compound  space group  functional  result
Sr2Mn(BO3)2  C2/m, monoclinic  hybrid DFT (HSE06)  theoretical least direct gap 4.83 eV
ordered InSb0.25As0.75  Pmn21, orthorhombic  hybrid DFT (HSE06)  theoretical least direct gap 0.38 eV; theoretical band gap with spin-orbit coupling 0.23 eV